With r2SCAN+U, we obtain for RbCr3F9 (P6/mmm) an EFG tensor eigenvalue V_zz for Rb of 2.66 ×10²¹ V/m², a η of the EFG at Rb of 0.00, a modulus of the rubidium nuclear quadrupole coupling e²Qq/h of 8.58 MHz, a highest ν_NQR(Rb) of 4.29 MHz, an EFG tensor eigenvalue V_zz for Cr of -5.00 ×10²¹ V/m² and a η of the EFG at Cr of 0.27.
With r2SCAN+rVV10, we obtain for CuInHfTe3 (Pnma) an EFG tensor eigenvalue V_zz for Cu of 2.24 ×10²¹ V/m², a η of the EFG at Cu of 0.07, a modulus of the copper nuclear quadrupole coupling e²Qq/h of 11.9 MHz, a highest ν_NQR(Cu) of 5.97 MHz, an EFG tensor eigenvalue V_zz for In of 3.70 ×10²¹ V/m² and a η of the EFG at In of 0.32.
With r2SCAN+U, we obtain for Li2Ni2PtO6 (C2/m) an EFG tensor eigenvalue V_zz for Li of -0.101 ×10²¹ V/m², a η of the EFG at Li of 0.16, a modulus of the lithium nuclear quadrupole coupling e²Qq/h of 0.097 MHz, a highest ν_NQR(Li) of 0.049 MHz, an EFG tensor eigenvalue V_zz for Ni of -3.40 ×10²¹ V/m² and a η of the EFG at Ni of 0.38.
Calculations on YRh2In5 (Immm) with DFT-r2SCAN yield an EFG tensor eigenvalue V_zz for Y of 11.6 ×10²¹ V/m², a η of the EFG at Y of 0.41, an EFG tensor eigenvalue V_zz for Rh of 4.54 ×10²¹ V/m² and a η of the EFG at Rh of 0.20.